Formula; Symmetry; Functional; Result; expt.
cadmium telluromolybdate; No. 113; r2SCAN+D4; "density 5.69 g/cm³; energy above competing phases 1 meV/atom"; density = 5.682 g/cm³ (tetragonal, X-ray density from lattice parameters)
yttrium monoantimonide; No. 194; r2SCAN+rVV10; "density 5.83 g/cm³; energy above competing phases 40 meV/atom; cohesive energy 4.93 eV/atom; states at Fermi level 0.12 per eV per atom"; YSb (Fm-3m): density = 5.97 g/cm³ (298 K), cohesive energy = 911 kJ/mol (heats of formation)